Formula & Space group & System & Method & Remark & Result \\
\hline
DyAl3Cl12 & P3112 & Ti on Al's site, site 6c at 0.03 0.44 0.27 & r2SCAN+rVV10 with HSE06 band edges & 4f levels left out & (+1/0) level relative to the valence band maximum 2.51 eV; (+1/0) level's depth below the conduction band minimum 3.19 eV \\
cubic SrTiO3 & #221 & La incorporated on the Ti sublattice & DD-RSH-CAM & The perfect crystal gains by a distortion that a defect or a carrier set off in another calculation, so it is probably unstable at 0 K, and these numbers are for the undistorted form & (+1/-1) level relative to the valence band maximum 1.47 eV; (+1/-1) level's depth below the conduction band minimum 2.79 eV \\